Crystal, Space group, Functional, Volume per atom [A^3/atom]
gamma′-trinickel aluminide, Pm-3m, MS2, 10.9
ZrTi2Pd9, P4/mmm, r²SCAN, 15.2